Computed values

La-Co-Ru compound La₂Co₃Ru [Cm]
functional: r²SCAN
energy above hull: 151 meV/atom
cohesive energy: 4.73 eV/atom
states at Fermi level: 0.74 per eV per atom
unenhanced Sommerfeld coefficient: 10.38 mJ/(mol K²)
density: 8.72 g/cm³

amorphous Si50Te50 oxide
functional: r2SCAN+rVV10
remark: a learned potential made the glass
vibrational entropy at 300 K: 2.30 k_B per atom
zero-point energy: 82.7 meV/atom

yttrium scandium zirconium phosphide (Y₂ScZrP₄) [P2/m]
functional: r²SCAN
energy above hull: 8 meV/atom
cohesive energy: 5.68 eV/atom
states at Fermi level: 0.20 per eV per atom
unenhanced Sommerfeld coefficient: 3.84 mJ/(mol K²)
density: 4.42 g/cm³

Ru-Co-Ni compound Ru₆CoNi [Pm3̄]
functional: PBEsol+DMFT
electronic heat capacity coefficient γ: 33.144 mJ/(mol K²)

Sc-Nb-Mn compound ScNb₂Mn₃ [P4/mmm], at a pressure of 8 GPa
functional: PBEsol+DMFT
remark: doubtful: the result may owe much to the strain of another method's geometry
electronic heat capacity coefficient γ: 23.232 mJ/(mol K²)

Bi3Te4 [C2/m]
functional: r2SCAN+rVV10
energy above hull: 107 meV/atom
cohesive energy: 2.67 eV/atom
states at Fermi level: 0.38 per eV per atom
unenhanced Sommerfeld coefficient: 6.23 mJ/(mol K²)
density: 7.34 g/cm³
formation energy with spin-orbit coupling: -0.099 eV/atom

cobalt indium boride (Co₂₁In₂B₆) [Fm3̄m]
functional: r²SCAN
energy above hull: 60 meV/atom
cohesive energy: 4.93 eV/atom
states at Fermi level: 0.85 per eV per atom
unenhanced Sommerfeld coefficient: 58.0 mJ/(mol K²)
density: 8.70 g/cm³

Hf-Pd-Cu-Al compound HfPdCuAl [P6̄m2]
functional: r²SCAN
energy above hull: 22 meV/atom
cohesive energy: 5.08 eV/atom
states at Fermi level: 0.53 per eV per atom
unenhanced Sommerfeld coefficient: 5.00 mJ/(mol K²)
density: 9.76 g/cm³
formation energy with spin-orbit coupling: -0.594 eV/atom

LaNiAsO [P4/nmm]
functional: r²SCAN
energy above hull: 0.0 meV/atom
cohesive energy: 5.62 eV/atom
states at Fermi level: 0.38 per eV per atom
unenhanced Sommerfeld coefficient: 3.56 mJ/(mol K²)
density: 6.87 g/cm³

ussingite (Na₂AlSi₃O₈(OH))
functional: r²SCAN
isochoric heat capacity (50 K): 38 J/(mol K)
isochoric heat capacity (100 K): 104 J/(mol K)
isochoric heat capacity (200 K): 194 J/(mol K)
isochoric heat capacity (298 K): 250 J/(mol K)
isochoric heat capacity (600 K): 334 J/(mol K)
isochoric heat capacity (1000 K): 371 J/(mol K)

thallium silver neptunium bromide (Tl₂AgNpBr₈) [P2/m]
functional: r2SCAN+U
energy above hull: 81 meV/atom
states at Fermi level: 0.50 per eV per atom
unenhanced Sommerfeld coefficient: 14.0 mJ/(mol K²)
density: 5.41 g/cm³
states at Fermi level with spin-orbit coupling: 0.52 per eV per atom

delafossite EuCuO₂
functional: r²SCAN
isochoric heat capacity (50 K): 23.6 J/(mol K)
isochoric heat capacity (100 K): 46.0 J/(mol K)
isochoric heat capacity (200 K): 71.6 J/(mol K)
isochoric heat capacity (298 K): 83.6 J/(mol K)
isochoric heat capacity (600 K): 94.8 J/(mol K)
isochoric heat capacity (1000 K): 98.0 J/(mol K)

Sc-Co-Al compound Sc₅CoAl₄ [P4/mmm]
functional: r²SCAN
energy above hull: 3 meV/atom
cohesive energy: 4.38 eV/atom
states at Fermi level: 0.37 per eV per atom
unenhanced Sommerfeld coefficient: 8.7 mJ/(mol K²)
density: 3.51 g/cm³

strontium copper antimonide (Sr₃Cu₂Sb₄) [C2/m]
functional: r2SCAN+rVV10
energy above hull: 85 meV/atom
cohesive energy: 3.55 eV/atom
states at Fermi level: 0.011 per eV per atom
unenhanced Sommerfeld coefficient: 0.27 mJ/(mol K²)
density: 5.70 g/cm³
formation energy with spin-orbit coupling: -0.741 eV/atom

ordered Sr₀.₅Ca₀.₅Pd₂ [F4̄3m]
functional: r²SCAN
energy above hull: 9 meV/atom
cohesive energy: 4.06 eV/atom
states at Fermi level: 0.44 per eV per atom
unenhanced Sommerfeld coefficient: 3.12 mJ/(mol K²)
density: 7.85 g/cm³

La₆SeS₅ [C2/m]
functional: r2SCAN+rVV10
energy above hull: 4 meV/atom
cohesive energy: 6.05 eV/atom
states at Fermi level: 0.58 per eV per atom
unenhanced Sommerfeld coefficient: 16.3 mJ/(mol K²)
density: 5.77 g/cm³

MoSi5C6 [P3m1]
functional: PBEsol+DMFT
electronic heat capacity coefficient γ: 4.09 mJ/(mol K²)

yttrium iron phosphide (YFe₂P₂) [I4/mmm]
functional: r²SCAN
energy above hull: 53 meV/atom
cohesive energy: 4.94 eV/atom
states at Fermi level: 0.36 per eV per atom
unenhanced Sommerfeld coefficient: 4.20 mJ/(mol K²)
density: 6.27 g/cm³

strontium hafnium titanium oxide (Sr₄Hf₃TiO₁₁) [Pm]
functional: PBEsol+DMFT
electronic heat capacity coefficient γ: 6.52 mJ/(mol K²)

strontium aluminum antimonide (Sr₆AlSb₂) [P6̄2m]
functional: r2SCAN+rVV10
energy above hull: 42 meV/atom
cohesive energy: 3.08 eV/atom
states at Fermi level: 0.32 per eV per atom
unenhanced Sommerfeld coefficient: 6.75 mJ/(mol K²)
density: 3.93 g/cm³
formation energy with spin-orbit coupling: -0.745 eV/atom

Y8InSn5 [I-4]
functional: r²SCAN
energy above hull: 39 meV/atom
cohesive energy: 4.50 eV/atom
states at Fermi level: 0.54 per eV per atom
unenhanced Sommerfeld coefficient: 17.6 mJ/(mol K²)
density: 5.85 g/cm³
formation energy with spin-orbit coupling: -0.817 eV/atom

Ta-W-Mo compound TaW₂Mo [Imm2]
functional: PBEsol+DMFT
electronic heat capacity coefficient γ: 3.536 mJ/(mol K²)

Cs2LiScI6 [P-3m1]
functional: r2SCAN+rVV10
vibrational entropy (50 K): 139 J/(mol K)
vibrational entropy (100 K): 269 J/(mol K)
vibrational entropy (200 K): 425 J/(mol K)
vibrational entropy (298 K): 521 J/(mol K)
vibrational entropy (600 K): 693 J/(mol K)
vibrational entropy (1000 K): 820 J/(mol K)

TaNiSi2 [Cmcm]
functional: PBEsol+DMFT
electronic heat capacity coefficient γ: 4.720 mJ/(mol K²)

magnesium nickel ruthenium germanide (MgNiRuGe) [F4̄3m]
functional: r²SCAN
energy above hull: 110 meV/atom
cohesive energy: 4.35 eV/atom
states at Fermi level: 0.45 per eV per atom
unenhanced Sommerfeld coefficient: 4.24 mJ/(mol K²)
density: 8.11 g/cm³

ZnAlPSe [R3m]
functional: r²SCAN
vibrational entropy (50 K): 10.4 J/(mol K)
vibrational entropy (100 K): 34.4 J/(mol K)
vibrational entropy (200 K): 78.8 J/(mol K)
vibrational entropy (298 K): 112.0 J/(mol K)
vibrational entropy (600 K): 177.2 J/(mol K)
vibrational entropy (1000 K): 227.2 J/(mol K)

BaSr3Si8 [R32]
functional: PET-OMAD-S (machine-learned potential)
mean linear thermal expansion coefficient at 300 K: 10.62 10⁻⁶/K
mean Grüneisen parameter at 300 K: 1.123
heat capacity at constant pressure at 300 K: 273.7 J/(mol K)
entropy at 298.15 K: 364.2 J/(mol K)

Y₃O₄Br [Cmcm]
functional: r²SCAN
vibrational entropy (50 K): 18.4 J/(mol K)
vibrational entropy (100 K): 57.6 J/(mol K)
vibrational entropy (200 K): 132.8 J/(mol K)
vibrational entropy (298 K): 193.6 J/(mol K)
vibrational entropy (600 K): 318.4 J/(mol K)
vibrational entropy (1000 K): 417.6 J/(mol K)

cesium cerium sulfide (CsCe₂S₄) [Pnma]
functional: r2SCAN+rVV10
energy above hull: 16 meV/atom
cohesive energy: 5.21 eV/atom
states at Fermi level: 1.60 per eV per atom
unenhanced Sommerfeld coefficient: 26.32 mJ/(mol K²)
density: 4.45 g/cm³

Mg-Ga-Al compound MgGa₈Al₂ [P1̄]
functional: r²SCAN
energy above hull: 108 meV/atom
cohesive energy: 2.81 eV/atom
states at Fermi level: 0.35 per eV per atom
unenhanced Sommerfeld coefficient: 9.2 mJ/(mol K²)
density: 5.47 g/cm³

FeTi4(PO4)6 [P-1]
functional: r2SCAN+U
isochoric heat capacity (50 K): 74 J/(mol K)
isochoric heat capacity (100 K): 214 J/(mol K)
isochoric heat capacity (200 K): 427 J/(mol K)
isochoric heat capacity (298 K): 560 J/(mol K)
isochoric heat capacity (600 K): 749 J/(mol K)
isochoric heat capacity (1000 K): 822 J/(mol K)

BAsO₃ [P1̄]
functional: r2SCAN+rVV10
isochoric heat capacity (50 K): 14.5 J/(mol K)
isochoric heat capacity (100 K): 32.0 J/(mol K)
isochoric heat capacity (200 K): 59.0 J/(mol K)
isochoric heat capacity (298 K): 77.5 J/(mol K)
isochoric heat capacity (600 K): 105.0 J/(mol K)
isochoric heat capacity (1000 K): 116.5 J/(mol K)